Simulation summary

Task: estimate the DFT-r2SCAN result for PrGa₆ (space group P4/nbm).
Answer: E_above_hull 0.0 meV atom⁻¹, DOS at the Fermi level 0.13 per eV per atom, Sommerfeld parameter γ from the bare DOS at EF 2.10 mJ/(mol K²) and mass density 6.68 g/cm^3

Task: estimate the DFT-r2SCAN result for La₄ScAg₃ (space group Pmmm).
Answer: E_above_hull 56 meV atom⁻¹, cohesive energy Ec 3.69 eV per atom, DOS at the Fermi level 0.95 per eV per atom, Sommerfeld parameter γ from the bare DOS at EF 17.92 mJ/(mol K²) and mass density 6.74 g/cm^3

Task: estimate the DFT-r2SCAN result for Ru₄CuAl₅ (space group P4/mmm).
Answer: E_above_hull 40 meV atom⁻¹, cohesive energy Ec 5.37 eV per atom, DOS at the Fermi level 0.60 per eV per atom, Sommerfeld parameter γ from the bare DOS at EF 14.0 mJ/(mol K²) and mass density 7.57 g/cm^3

Q: What does DFT-r2SCAN give for Sc2Pd4ZnSn (space group R-3m)?
A: The E_above_hull is 6 meV atom⁻¹, the cohesive energy Ec is 4.49 eV per atom, the DOS at the Fermi level is 0.34 per eV per atom, the Sommerfeld parameter γ from the bare DOS at EF is 6.40 mJ/(mol K²), the mass density is 8.73 g/cm^3 and the energy of formation including the spin-orbit interaction is -0.841 eV per atom.

Q: What does DFT-r2SCAN give for Cu₃TiSe₄ (space group P4̄3m)?
A: The E_above_hull is 0.0 meV atom⁻¹, the cohesive energy Ec is 3.95 eV per atom, the DOS at the Fermi level is 1.10 per eV per atom, the Sommerfeld parameter γ from the bare DOS at EF is 20.72 mJ/(mol K²) and the mass density is 5.16 g/cm^3.

Task: estimate the DFT-r2SCAN result for Sr₅Zn₂Sn (space group I4/mcm).
Answer: E_above_hull 19 meV atom⁻¹, cohesive energy Ec 2.26 eV per atom, DOS at the Fermi level 0.74 per eV per atom, Sommerfeld parameter γ from the bare DOS at EF 14.00 mJ/(mol K²), mass density 3.95 g/cm^3 and energy of formation including the spin-orbit interaction -0.364 eV per atom

Q: What does r²SCAN+rVV10 give for Ba2TiSeS3 (space group Immm)?
A: The E_above_hull is 78 meV atom⁻¹, the cohesive energy Ec is 5.07 eV per atom, the DOS at the Fermi level is 0.03 per eV per atom, the Sommerfeld parameter γ from the bare DOS at EF is 0.56 mJ/(mol K²) and the mass density is 4.49 g/cm^3.

Task: estimate the DFT-r2SCAN result for Ag₃Au₃Al₂ (space group Pmmm).
Answer: E_above_hull 78 meV atom⁻¹, cohesive energy Ec 3.41 eV per atom, DOS at the Fermi level 0.26 per eV per atom, Sommerfeld parameter γ from the bare DOS at EF 4.80 mJ/(mol K²), mass density 11.99 g/cm^3 and energy of formation including the spin-orbit interaction -0.163 eV per atom

Q: What does DFT-r2SCAN give for TbNiGa₄ (space group Cmcm)?
A: The E_above_hull is 4 meV atom⁻¹, the DOS at the Fermi level is 0.30 per eV per atom, the Sommerfeld parameter γ from the bare DOS at EF is 4.20 mJ/(mol K²) and the mass density is 8.18 g/cm^3.

Task: estimate the DFT-r2SCAN result for Nb₂Ga (space group I4/mcm).
Answer: E_above_hull 39 meV atom⁻¹, cohesive energy Ec 5.57 eV per atom, DOS at the Fermi level 0.54 per eV per atom, Sommerfeld parameter γ from the bare DOS at EF 3.81 mJ/(mol K²) and mass density 8.30 g/cm^3

Q: What does DFT-r2SCAN give for Ru₃PtGa₄ (space group Pmmm)?
A: The E_above_hull is 12 meV atom⁻¹, the cohesive energy Ec is 4.94 eV per atom, the DOS at the Fermi level is 0.33 per eV per atom, the Sommerfeld parameter γ from the bare DOS at EF is 6.24 mJ/(mol K²), the mass density is 11.76 g/cm^3 and the energy of formation including the spin-orbit interaction is -0.441 eV per atom.

Q: What does DFT-r2SCAN give for Sc₃IrO (space group R3̄c)?
A: The E_above_hull is 18 meV atom⁻¹, the cohesive energy Ec is 6.21 eV per atom, the DOS at the Fermi level is 0.90 per eV per atom, the Sommerfeld parameter γ from the bare DOS at EF is 10.65 mJ/(mol K²), the mass density is 7.08 g/cm^3 and the energy of formation including the spin-orbit interaction is -1.801 eV per atom.

Task: estimate the DFT-r2SCAN result for Ba3Zn2Ga3 (space group C2/m).
Answer: E_above_hull 83 meV atom⁻¹, cohesive energy Ec 2.55 eV per atom, DOS at the Fermi level 0.52 per eV per atom, Sommerfeld parameter γ from the bare DOS at EF 9.76 mJ/(mol K²) and mass density 5.22 g/cm^3

Task: estimate the DFT-r2SCAN result for Sc₂HfZr₂ (space group Cmcm).
Answer: E_above_hull 93 meV atom⁻¹, cohesive energy Ec 5.08 eV per atom, DOS at the Fermi level 1.44 per eV per atom, Sommerfeld parameter γ from the bare DOS at EF 16.95 mJ/(mol K²), mass density 6.34 g/cm^3 and energy of formation including the spin-orbit interaction 0.072 eV per atom

Task: estimate the DFT-r2SCAN result for Mg₄Ga₃ (space group P6₃/m).
Answer: E_above_hull 99 meV atom⁻¹, cohesive energy Ec 2.26 eV per atom, DOS at the Fermi level 0.37 per eV per atom, Sommerfeld parameter γ from the bare DOS at EF 6.02 mJ/(mol K²) and mass density 3.74 g/cm^3

Task: estimate the DFT-r2SCAN result for MgTiZn₆ (space group P4/mmm).
Answer: E_above_hull 71 meV atom⁻¹, cohesive energy Ec 2.01 eV per atom, DOS at the Fermi level 0.52 per eV per atom, Sommerfeld parameter γ from the bare DOS at EF 9.84 mJ/(mol K²) and mass density 6.37 g/cm^3

Task: estimate the r²SCAN+rVV10 result for K₂Cu₂MnTe₄ (space group C2/m).
Answer: E_above_hull 34 meV atom⁻¹, cohesive energy Ec 3.24 eV per atom, DOS at the Fermi level 0.48 per eV per atom, Sommerfeld parameter γ from the bare DOS at EF 10.17 mJ/(mol K²), mass density 5.25 g/cm^3 and energy of formation including the spin-orbit interaction -0.614 eV per atom

Task: estimate the r²SCAN+rVV10 result for Cu₂ZnGaTe₄ (space group I4̄2m).
Answer: E_above_hull 13 meV atom⁻¹, cohesive energy Ec 3.17 eV per atom, DOS at the Fermi level 0.45 per eV per atom, Sommerfeld parameter γ from the bare DOS at EF 8.48 mJ/(mol K²), mass density 6.05 g/cm^3 and energy of formation including the spin-orbit interaction -0.294 eV per atom

Q: What does DFT-r2SCAN give for NbCoIr (space group P6₃/mmc)?
A: The E_above_hull is 21 meV atom⁻¹, the cohesive energy Ec is 6.47 eV per atom, the DOS at the Fermi level is 0.54 per eV per atom, the Sommerfeld parameter γ from the bare DOS at EF is 3.84 mJ/(mol K²), the mass density is 13.66 g/cm^3 and the energy of formation including the spin-orbit interaction is -0.375 eV per atom.

Q: What does DFT-r2SCAN give for Ti8AgZn3 (space group P4/mmm)?
A: The E_above_hull is 1 meV atom⁻¹, the cohesive energy Ec is 3.88 eV per atom, the DOS at the Fermi level is 0.78 per eV per atom, the Sommerfeld parameter γ from the bare DOS at EF is 22.1 mJ/(mol K²) and the mass density is 5.82 g/cm^3.

Q: What does DFT-r2SCAN give for URh₅Zn₂ (space group I4/mmm)?
A: The E_above_hull is 0.0 meV atom⁻¹, the cohesive energy Ec is 5.05 eV per atom, the DOS at the Fermi level is 0.48 per eV per atom, the Sommerfeld parameter γ from the bare DOS at EF is 9.12 mJ/(mol K²), the mass density is 12.56 g/cm^3 and the energy of formation including the spin-orbit interaction is -0.623 eV per atom.

Task: estimate the DFT-r2SCAN result for MgRuGa₂ (space group P2₁/c).
Answer: E_above_hull 0.0 meV atom⁻¹, cohesive energy Ec 3.79 eV per atom, DOS at the Fermi level 0.27 per eV per atom, Sommerfeld parameter γ from the bare DOS at EF 2.56 mJ/(mol K²) and mass density 6.68 g/cm^3

Task: estimate the DFT-r2SCAN result for Ni₂Zn₃Sn₂ (space group P6₃/mmc).
Answer: E_above_hull 0.0 meV atom⁻¹, cohesive energy Ec 3.08 eV per atom, DOS at the Fermi level 0.28 per eV per atom, Sommerfeld parameter γ from the bare DOS at EF 4.55 mJ/(mol K²), mass density 8.17 g/cm^3 and energy of formation including the spin-orbit interaction -0.191 eV per atom

Q: What does DFT-r2SCAN give for Li₃Ga₂ (space group R3̄m)?
A: The E_above_hull is 0.0 meV atom⁻¹, the cohesive energy Ec is 2.44 eV per atom, the DOS at the Fermi level is 0.18 per eV per atom, the Sommerfeld parameter γ from the bare DOS at EF is 2.10 mJ/(mol K²) and the mass density is 3.58 g/cm^3.

Q: What does DFT-r2SCAN give for K₂SrCu₃F₁₂ (space group R3̄m)?
A: The E_above_hull is 1 meV atom⁻¹, the cohesive energy Ec is 3.92 eV per atom, the DOS at the Fermi level is 0.22 per eV per atom, the Sommerfeld parameter γ from the bare DOS at EF is 9.2 mJ/(mol K²) and the mass density is 3.78 g/cm^3.

Task: estimate the DFT-r2SCAN result for Sc₄Ni₂Ru (space group R3̄m).
Answer: E_above_hull 46 meV atom⁻¹, cohesive energy Ec 4.97 eV per atom, DOS at the Fermi level 0.53 per eV per atom, Sommerfeld parameter γ from the bare DOS at EF 8.75 mJ/(mol K²) and mass density 5.33 g/cm^3

Q: What does r²SCAN+rVV10 give for La₅P₄O (space group I4)?
A: The E_above_hull is 50 meV atom⁻¹, the cohesive energy Ec is 5.85 eV per atom, the DOS at the Fermi level is 0.23 per eV per atom, the Sommerfeld parameter γ from the bare DOS at EF is 5.5 mJ/(mol K²) and the mass density is 5.37 g/cm^3.

Task: estimate the DFT-r2SCAN result for Ca2AgZn5 (space group Cmcm).
Answer: E_above_hull 23 meV atom⁻¹, cohesive energy Ec 2.06 eV per atom, DOS at the Fermi level 0.43 per eV per atom, Sommerfeld parameter γ from the bare DOS at EF 8.24 mJ/(mol K²) and mass density 5.38 g/cm^3

Task: estimate the DFT-r2SCAN result for VPd₉Bi₂ (space group P4/mmm).
Answer: E_above_hull 18 meV atom⁻¹, cohesive energy Ec 4.08 eV per atom, DOS at the Fermi level 0.67 per eV per atom, Sommerfeld parameter γ from the bare DOS at EF 19.1 mJ/(mol K²), mass density 12.06 g/cm^3 and energy of formation including the spin-orbit interaction -0.200 eV per atom

Q: What does DFT-r2SCAN give for La3Cu2Sn2 (space group Immm)?
A: The E_above_hull is 58 meV atom⁻¹, the cohesive energy Ec is 4.33 eV per atom, the DOS at the Fermi level is 0.57 per eV per atom, the Sommerfeld parameter γ from the bare DOS at EF is 9.45 mJ/(mol K²), the mass density is 6.71 g/cm^3 and the energy of formation including the spin-orbit interaction is -0.607 eV per atom.

Q: What does DFT-r2SCAN give for La₂Cu₂O₅ (space group Ima2)?
A: The E_above_hull is 75 meV atom⁻¹, the cohesive energy Ec is 5.65 eV per atom, the DOS at the Fermi level is 0.06 per eV per atom, the Sommerfeld parameter γ from the bare DOS at EF is 1.35 mJ/(mol K²) and the mass density is 6.81 g/cm^3.

Task: estimate the DFT-r2SCAN result for Ni₉InAl₂ (space group P4/mmm).
Answer: E_above_hull 30 meV atom⁻¹, cohesive energy Ec 4.58 eV per atom, DOS at the Fermi level 0.57 per eV per atom, Sommerfeld parameter γ from the bare DOS at EF 16.1 mJ/(mol K²) and mass density 8.37 g/cm^3